According to r²SCAN+rVV10, C9H8N2S in P43 has an average partial charge on carbon by Bader partitioning of 0.12 e, an average partial charge on hydrogen by Bader partitioning of 0.17 e, an average partial charge on nitrogen by Bader partitioning of -1.31 e and an average partial charge on sulfur by Bader partitioning of 0.21 e.

At the r²SCAN+U level, O5TaV in No. 9 shows a high-frequency dielectric constant of 6.03.